| Formula | Symmetry | Method | Maximum local magnetic moment [μ_B] | net magnetization [T] | Unsigned degree of spin polarisation at E_F [%] | Ferromagnetic stabilization energy relative to the lowest competing magnetic order [meV per magnetic atom] |
|---|---|---|---|---|---|---|
| AcFe₅P₃ | Cmcm, orthorhombic | r²SCAN | 2.64 | 1.10 | 36 | 8 |